We ran GGA-PBEsol on ordered Hf2CrZn0.5Cd0.5 in Pmmm (1:1 superlattice) and found that its bulk modulus B is 130 GPa.
We ran MACE-MPA-0 (machine-learned potential) on Li5IrO4 in C2/m and found that its bulk modulus B is 71 GPa.
We ran r2SCAN meta-GGA on Tb2Ti2O5S2 in I4/mmm and found that its bulk modulus B is 145 GPa.
When Gd3ZrO in Pm-3m is calculated with r2SCAN meta-GGA, the bulk modulus B is 64 GPa.
We ran r2SCAN meta-GGA on Ca2Bi2O7 in Imma and found that its bulk modulus B is 122 GPa.
We ran r2SCAN+rVV10 on In3SbTe6 in P21/m and found that its bulk modulus B is 25 GPa.
When BaAgSb in P63/mmc is calculated with SOGGA, the bulk modulus B is 47 GPa.
We ran r2SCAN meta-GGA on Ti3TaN in Pm-3m and found that its bulk modulus B is 188 GPa.